The Al_Si defect in Ti₂Pt₂GeSi in Pmn2₁, No. 31 (1 in 4) was studied in r2SCAN meta-GGA, where its DOS within ~0.4 eV of EF equals 0.476 states/eV per atom.
PdRuNi₂Ge₂Si₂ in Pm, No. 6 was studied in GGA-PBE, where its DOS within ~0.4 eV of EF equals 0.298 states/eV per atom.
Within r2SCAN meta-GGA, D022 TaAl3 in I4/mmm is found to have a DOS within ~0.4 eV of EF of 0.154 states/eV per atom.
Within GGA-PBE, ZrScN₂ in P4/mmm, No. 123 (1 + 1 superlattice) is found to have a DOS within ~0.4 eV of EF of 0.217 states/eV per atom.
Within GGA-PBEsol, CaGa2 in P63/mmc is found to have a DOS within ~0.4 eV of EF of 0.154 states/eV per atom.
Within GGA-PBEsol, hcp Ba is found to have a DOS within ~0.4 eV of EF of 1.681 states/eV per atom, an isotropically averaged Drude plasma energy of 2.520 eV, a Drude plasma frequency for light polarized in the basal plane of 2.564 eV, an intraband plasma frequency ωp (E ∥ c) of 2.429 eV, a direction-averaged ρλ of 26.30 10⁻¹⁶ Ω m² and an ab-plane ρ × λ of 25.78 10⁻¹⁶ Ω m².
D022 VAl₃ was studied in SCAN, where its DOS within ~0.4 eV of EF equals 0.202 states/eV per atom.